Simulation summary

monoclinic iron silicide FeSi (C2/m); DFT-r2SCAN; Fe 3d orbital occupancy per atom 7.0; E_F-referenced center of mass of the occupied Fe 3d partial DOS -2.25 eV; Si 3p orbital occupancy per atom 2.9; E_F-referenced center of mass of the occupied Si 3p partial DOS -5.05 eV
monoclinic RhSbTe (P21/c); DFT-r2SCAN; Rh 4d orbital occupancy per atom 8.3; E_F-referenced center of mass of the occupied Rh 4d partial DOS -3.08 eV; Sb 5s orbital occupancy per atom 1.7; E_F-referenced center of mass of the occupied Sb 5s partial DOS -9.73 eV; Sb 5p orbital occupancy per atom 3.1; E_F-referenced center of mass of the occupied Sb 5p partial DOS -3.59 eV
monoclinic Nb2TeS3 (Pm); r2SCAN+rVV10; Nb 4d orbital occupancy per atom 4.1; Te 5s orbital occupancy per atom 1.8; band center ε_5s − E_VBM of occupied Te states -10.70 eV; Te 5p orbital occupancy per atom 4.0; band center ε_5p − E_VBM of occupied Te states -2.31 eV; S 3p orbital occupancy per atom 4.4
triclinic C13H14ClNO7S (P-1); r2SCAN+rVV10; C 2p orbital occupancy per atom 2.6; band center ε_2p − E_VBM of occupied C states -4.76 eV; H 1s orbital occupancy per atom 0.7; band center ε_1s − E_VBM of occupied H states -5.04 eV; O 2p orbital occupancy per atom 4.5; band center ε_2p − E_VBM of occupied O states -3.52 eV